Simulation summary

compound	space group	case	theory	remark	result	measured
amorphous Si0.9B0.1O0.47N0.99	-	-	r²SCAN+rVV10	a learned potential made the glass	vibrational entropy at 300 K 1.27 k_B per atom; zero-point energy (ZPE) 112 meV per atom	-
monoclinic Ni2FeTe4	C2/m, No. 12	(100) in-plane biaxial strain of +1%	PBEsol+DMFT	-	Sommerfeld coefficient γ 22.456 mJ/(mol K²)	-
orthorhombic Sr4CN4	Pnma, No. 62	-	r2SCAN meta-GGA	-	50 K vibrational entropy 25.2 J/(mol K); 100 K vibrational entropy 81.9 J/(mol K); 200 K vibrational entropy 178.2 J/(mol K); 298 K vibrational entropy 247.5 J/(mol K); 600 K vibrational entropy 385.2 J/(mol K); 1000 K vibrational entropy 493.2 J/(mol K)	-
Co11Pb3Si2	P4/mmm	-	PBEsol+DMFT	-	Sommerfeld coefficient γ 249.6 mJ/(mol K²)	-
Ti2NbCu6Al3	P4/mmm	-	PBEsol+DMFT	-	Sommerfeld coefficient γ 29.53 mJ/(mol K²)	-
amorphous Zn67W20Ge13 oxide	-	-	r²SCAN+rVV10	a learned potential made the glass	vibrational entropy at 300 K 2.71 k_B per atom; zero-point energy (ZPE) 66.3 meV per atom	-
IrNi3	P4/mmm	(110) surface, 7.3 Å film	PBEsol+DMFT	-	Sommerfeld coefficient γ 43.04 mJ/(mol K²)	-
Pd7P3	R-3	-	r2SCAN meta-GGA	-	distance to the convex hull 5 meV per atom; cohesive energy per atom 4.39 eV/atom; total density of states (TDOS) at EF 0.35 per eV per atom; γ_band 8.2 mJ/(mol K²); density 9.42 g/cm3	Pd7P3 (rhombohedral, R3): density = 9.53 g/cm³ (X-ray density, X-ray diffraction)
β-silver metavanadate (AgVO3)	Cm, No. 8	-	r2SCAN meta-GGA	-	50 K vibrational entropy 15.5 J/(mol K); 100 K vibrational entropy 40.5 J/(mol K); 200 K vibrational entropy 85.5 J/(mol K); 298 K vibrational entropy 120.5 J/(mol K); 600 K vibrational entropy 195.5 J/(mol K); 1000 K vibrational entropy 256.0 J/(mol K)	-
orthorhombic Cu4Zr3Si4	Immm, No. 71	-	r2SCAN meta-GGA	-	distance to the convex hull 0.0 meV per atom; cohesive energy per atom 5.29 eV/atom; total density of states (TDOS) at EF 0.44 per eV per atom; γ_band 11.3 mJ/(mol K²); density 6.51 g/cm3	-
trigonal Cu2YNaP2	P-3m1, No. 164	-	r2SCAN meta-GGA	-	distance to the convex hull 0.0 meV per atom; cohesive energy per atom 4.15 eV/atom; total density of states (TDOS) at EF 0.12 per eV per atom; γ_band 1.68 mJ/(mol K²); density 4.65 g/cm3	-
orthorhombic La2OTe2	Ibam, No. 72	-	r²SCAN+rVV10	-	constant-volume heat capacity (Cv, 50 K) 54.0 J/(mol K); constant-volume heat capacity (Cv, 100 K) 88.5 J/(mol K); constant-volume heat capacity (Cv, 200 K) 111.0 J/(mol K); constant-volume heat capacity (Cv, 298 K) 118.0 J/(mol K); constant-volume heat capacity (Cv, 600 K) 123.0 J/(mol K); constant-volume heat capacity (Cv, 1000 K) 124.0 J/(mol K)	-
hexagonal vanadium monosulfide (VS)	P-6m2, No. 187	-	PBEsol+DMFT	-	Sommerfeld coefficient γ 5.516 mJ/(mol K²)	-
amorphous B58Si42 at 2.279 g/cm³	-	-	r²SCAN+rVV10	a learned potential made the glass	vibrational entropy at 300 K 1.61 k_B per atom; zero-point energy (ZPE) 89.1 meV per atom	-
tetragonal copper aluminum oxide (CuAlO2)	I-42d, No. 122	-	r2SCAN meta-GGA	-	distance to the convex hull 205 meV per atom; cohesive energy per atom 5.37 eV/atom; total density of states (TDOS) at EF 0.03 per eV per atom; γ_band 0.32 mJ/(mol K²); density 4.66 g/cm3	CuAlO2 (rhombohedral, R-3m): density = 5.104 g/cm³ (X-ray)
tetragonal Pd2Pt2Co	I4/mmm, No. 139	at 10 GPa	PBEsol+DMFT	-	Sommerfeld coefficient γ 42.425 mJ/(mol K²)	-
rhombohedral Np3HoCs2O12	R-3m, No. 166	-	r2SCAN meta-GGA	4f levels left out	distance to the convex hull 8 meV per atom; total density of states (TDOS) at EF 0.75 per eV per atom; γ_band 31.9 mJ/(mol K²); density 6.55 g/cm3; total mag. moment w/o 4f contribution 2 μB per formula unit	-
tetragonal GaHg2AgSe4	I-42m, No. 121	-	r²SCAN+rVV10	-	distance to the convex hull 14 meV per atom; cohesive energy per atom 2.68 eV/atom; total density of states (TDOS) at EF 0.002 per eV per atom; γ_band 0.032 mJ/(mol K²); density 6.96 g/cm3; SOC-corrected formation energy -0.375 eV/atom	-
tetragonal Ir3Fe	P4/mmm, No. 123	(110) in-plane biaxial strain of +2.4%	PBEsol+DMFT	-	Sommerfeld coefficient γ 17.236 mJ/(mol K²)	-
DyBi	Fm-3m	-	r²SCAN+rVV10	4f levels left out	distance to the convex hull 0.0 meV per atom; total density of states (TDOS) at EF 0.12 per eV per atom; γ_band 0.56 mJ/(mol K²); density 10.03 g/cm3; SOC-corrected formation energy -1.105 eV/atom	formation enthalpy = -45 kcal/mol, or -0.976 eV/atom (NaCl type)
Sc6CSe2	P21/c	-	r2SCAN meta-GGA	-	distance to the convex hull 56 meV per atom; cohesive energy per atom 5.07 eV/atom; total density of states (TDOS) at EF 0.85 per eV per atom; γ_band 18.09 mJ/(mol K²); density 4.13 g/cm3	-
zeta-diiron carbide (Fe2C)	-	-	r2SCAN meta-GGA	-	distance to the convex hull 197 meV per atom; cohesive energy per atom 5.45 eV/atom; total density of states (TDOS) at EF 0.60 per eV per atom; γ_band 4.20 mJ/(mol K²); density 7.22 g/cm3	Fe2C (phase not stated): density = 7.185 g/cm³ (X-ray)
orthorhombic Pd2Se3	Pbcn, No. 60	-	r2SCAN meta-GGA	-	distance to the convex hull 62 meV per atom; cohesive energy per atom 3.45 eV/atom; total density of states (TDOS) at EF 0.49 per eV per atom; γ_band 5.75 mJ/(mol K²); density 7.56 g/cm3	-
cubic MgCa3Te4	Pm-3m, No. 221	-	DFT (PBEsol)	-	mean coefficient of linear thermal expansion at T = 300 K 21.72 ×10⁻⁶ K⁻¹; mean Gruneisen parameter ⟨γ⟩ (300 K) 2.056; heat capacity Cp at 300 K 200.80 J/(mol K); S(298.15 K) 334.48 J/(mol K)	-
Mn2GeO4	Pnma	-	r²SCAN+U	-	constant-volume heat capacity (Cv, 50 K) 21.0 J/(mol K); constant-volume heat capacity (Cv, 100 K) 60.9 J/(mol K); constant-volume heat capacity (Cv, 200 K) 110.6 J/(mol K); constant-volume heat capacity (Cv, 298 K) 135.8 J/(mol K); constant-volume heat capacity (Cv, 600 K) 162.4 J/(mol K); constant-volume heat capacity (Cv, 1000 K) 170.1 J/(mol K)	-
tetragonal Cu3WTi4	P4/mmm, No. 123	(100) in-plane biaxial strain of -3%	PBEsol+DMFT	-	Sommerfeld coefficient γ 38.688 mJ/(mol K²)	-
cubic Al2Rh	Fm-3m, No. 225	-	PBEsol+DMFT	-	Sommerfeld coefficient γ 3.429 mJ/(mol K²)	-
trigonal Sn3Sb2Se6	P-3, No. 147	-	r²SCAN+rVV10	-	distance to the convex hull 96 meV per atom; cohesive energy per atom 3.22 eV/atom; total density of states (TDOS) at EF 0.02 per eV per atom; γ_band 0.7 mJ/(mol K²); density 5.56 g/cm3; SOC-corrected formation energy -0.287 eV/atom	-
tetragonal Zn4CoNb5	P4/mmm, No. 123	-	PBEsol+DMFT	-	Sommerfeld coefficient γ 18.23 mJ/(mol K²)	-
GaAl5N5As	R3	-	PET-OMAD-S (machine-learned potential)	-	softest optical mode frequency at q = 0 (negative if unstable) 144.3 cm-1; mean coefficient of linear thermal expansion at T = 300 K 3.775 ×10⁻⁶ K⁻¹; mean Gruneisen parameter ⟨γ⟩ (300 K) 0.739; heat capacity Cp at 300 K 211.7 J/(mol K); S(298.15 K) 177.8 J/(mol K)	-
orthorhombic V4Zr9S	Cmcm, No. 63	-	r2SCAN meta-GGA	-	constant-volume heat capacity (Cv, 50 K) 111 J/(mol K); constant-volume heat capacity (Cv, 100 K) 238 J/(mol K); constant-volume heat capacity (Cv, 200 K) 314 J/(mol K); constant-volume heat capacity (Cv, 298 K) 332 J/(mol K); constant-volume heat capacity (Cv, 600 K) 344 J/(mol K); constant-volume heat capacity (Cv, 1000 K) 347 J/(mol K)	-
tetragonal Ag2EuKTe4	P4mm, No. 99	-	r²SCAN+rVV10	-	distance to the convex hull 0.0 meV per atom; cohesive energy per atom 3.29 eV/atom; total density of states (TDOS) at EF 0.58 per eV per atom; γ_band 10.88 mJ/(mol K²); density 6.61 g/cm3; SOC-corrected formation energy -0.833 eV/atom	-